First-principles data

## Nb6AlGa in P-4m2
GGA-PBEsol results
cell volume: 269.8 Å³
number of formula units Z: 2
volume per atom: 16.86 Å³

## HgSb2Se2Cl2 in C2/m
GGA-PBEsol results
unit-cell volume (14 atoms): 382.3 Å³

## Mg2CdO3 in Immm
OFR2 results
unit cell volume: 127.8 Å³
number of atoms in the cell: 12

## Ba2IrRhBi2F2 in P-4m2
PET-MAD-S 1.6 (machine-learned potential) results
volume of the unit cell (8 atoms): 186.8 Å³

## CaSnO3 in C2/c
r2SCAN meta-GGA results
unit cell volume (Z = 8): 500.8 Å³

## SbOF in P212121
r2SCAN+D4 results
unit-cell volume (Z = 4): 205.4 Å³

## InS in P63/mmc
vdW-DF-cx results
unit cell volume: 210.9 Å³
number of atoms in the cell: 8

## Hf2B2N in R-3m
r2SCAN meta-GGA results
unit cell volume (hexagonal axes): 159.3 Å³
number of atoms in the cell: 15

## Ta2AlC MAX phase in P63/mmc
B3LYP results
unit cell volume: 116.6 Å³
number of atoms in the cell: 8

## InP
GGA-PBE results
cell volume: 210.3 Å³
number of atoms in the cell: 8

## Ba2TiSnO6 in Pmm2
GGA-PBE results
unit cell volume (10 atoms): 140.8 Å³

## Sc2Ru3Sn in P-3m1
r2SCAN meta-GGA results
unit cell volume: 97.39 Å³
number of atoms in the cell: 6